DFT results

Within r2SCAN, Co3Zn (space group P4/mmm, tetragonal) is found to have a site moments (Zn) of -0.05 μB.